yttrium gallium bromide (YGaBr) [P3̄m1] | r²SCAN+rVV10 | barrier to sliding: 1.32 meV/Å²
cesium rhodium phosphide (CsRhP) [P4/nmm] | vdW-DF3-opt2 | barrier to sliding: 0.12 meV/Å² | barrier to sliding, at the harder gap if there are two: 0.12 meV/Å²
bismuth platinum iodide (BiPtI) [P3̄m1] | r²SCAN+rVV10 | barrier to sliding: 2.48 meV/Å²
zirconium(I) chloride [R3̄m] | r²SCAN+rVV10 | barrier to sliding: 1.06 meV/Å²
lithium lead chloride (Li₂PbCl₆) [R3̄] | r²SCAN+rVV10 | barrier to sliding: 1.04 meV/Å² | barrier to sliding, at the harder gap if there are two: 1.04 meV/Å²
GeSe [Pmn21] | r²SCAN+D4 | barrier to sliding: 1.12 meV/Å²
palladium ditelluride [P3̄m1] | vdW-DF-cx | barrier to sliding: 18.94 meV/Å²